{"compound": "In3Mg2Y", "space_group": "Pmmm", "system": "spin-orbit: if heavy", "method": "linear response in r2SCAN", "electron-phonon coupling λ in r2SCAN, with any correction for spin-orbit coupling": 0.56}